* Cu$_{3}$In (space group Pm$\bar{3}$m, cubic): DFT-LDA conventional cell volume (Z = 1) 53.06 Å³
* BaPdCuAl (space group R3m, rhombohedral): rMS-RPBEl conventional cell volume (hexagonal axes, Z = 3) 291.4 Å³
* Te2S3 (space group Pnma): r²SCAN+rVV10 conventional cell volume 535.0 Å³, number of formula units Z 4
* HfSnO$_{4}$ (space group P$\bar{4}$m2, tetragonal): MACE-MPA-0 (machine-learned potential) conventional cell volume (Z = 1) 69.04 Å³
* GaYN$_{2}$ (space group P3m1, trigonal): r2SCAN meta-GGA conventional cell volume 59.45 Å³, number of formula units Z 1, volume per atom 14.86 Å³
* Dy4RhAl (space group F-43m): r2SCAN meta-GGA conventional cell volume 2416 Å³, number of atoms in the cell 96, volume per atom 25.17 Å³
* MgMn2S4 (space group Fd-3m): DFT-LDA conventional cell volume 926.9 Å³, number of atoms in the cell 56
* BaMn$_{2}$As$_{2}$O$_{10}$ (space group Fddd, orthorhombic): PBE+U conventional cell volume 1603 Å³, number of formula units Z 8
* HfCo$_{2}$P$_{2}$ (space group P$\bar{3}$m1, trigonal): DFT (PBEsol) conventional cell volume 67.42 Å³, number of formula units Z 1, volume per atom 13.48 Å³
* LuSc$_{3}$C$_{3}$ (space group Cc, monoclinic): DFT (PBEsol) conventional cell volume 378.9 Å³, number of atoms in the cell 28
* hcp thulium (space group P6$_{3}$/mmc, hexagonal): DFT (PBEsol) conventional cell volume (2 atoms) 61.79 Å³
* bixbyite indium sesquioxide (space group Ia$\bar{3}$, cubic): r²SCAN+rVV10 conventional cell volume (Z = 16) 1041 Å³
* GaAl2P3 (space group P3m1): PET-MAD-S 1.6 (machine-learned potential) conventional cell volume 122.6 Å³, number of formula units Z 1
* GaBAs$_{2}$ (space group P$\bar{4}$m2, tetragonal): LAK conventional cell volume (4 atoms) 74.62 Å³
* U$_{4}$N$_{4}$I$_{3}$Cl (space group I4mm, tetragonal): DFT (PBEsol) conventional cell volume 543.2 Å³, number of formula units Z 2
* SrLaPt$_{2}$Ga$_{2}$ (space group P$\bar{3}$m1, trigonal): AM05 conventional cell volume 136.8 Å³, number of formula units Z 1